Calculations on Ca2Cu3Ga6 (space group P-62m, no. 189) with DFT (r2SCAN) yield a unit cell volume of 198.9 Å³ and a number of formula units Z of 1.

Calculations on Pd6PtAl (space group Fm-3m, no. 225) with DFT-PBE yield a unit cell volume of 483.2 Å³ and a number of atoms in the cell of 32.

Calculations on VMoN2 (space group P-6m2, no. 187) with DFT-PBEsol yield a unit cell volume of 72.90 Å³ and a number of atoms in the cell of 8.

Calculations on Ti5In4Al (space group P4/mmm, no. 123) with DFT-PBEsol yield a unit cell volume of 178.8 Å³, a number of formula units Z of 1 and a volume per atom of 17.88 Å³.

With DFT (r2SCAN), we obtain for cadmium (space group Fm-3m, no. 225) a unit cell volume (4 atoms) of 87.10 Å³.

Calculations on SrMoO4 (space group Cmcm) with DFT (r2SCAN) yield a unit cell volume of 398.5 Å³, a number of atoms in the cell of 24 and a volume per atom of 16.61 Å³.

Calculations on zinc-blende CuCl (space group F-43m) with PBE+U yield a unit cell volume of 174.6 Å³ and a number of atoms in the cell of 8.

Calculations on GeSbTe3 (space group R-3, no. 148) with r²SCAN+D3(BJ) yield a unit cell volume (hexagonal axes) of 979.5 Å³ and a number of atoms in the cell of 30.

With PET-OMat-S (machine-learned potential), we obtain for AuSn8Sb (space group C222, no. 21) a unit cell volume of 564.7 Å³ and a number of formula units Z of 2.

Calculations on K2MgI4 (space group I4/mmm) with DFT-PBEsol yield a unit cell volume of 572.8 Å³, a number of atoms in the cell of 14 and a volume per atom of 40.91 Å³.

Calculations on Mg8ZnCdO10 (space group P2/m, no. 10) with DFT-PBE yield a unit cell volume of 201.4 Å³ and a number of formula units Z of 1.

Calculations on CaPdN (space group P4/mmm, no. 123) with rev-vdW-DF2 yield a unit cell volume (Z = 1) of 48.54 Å³.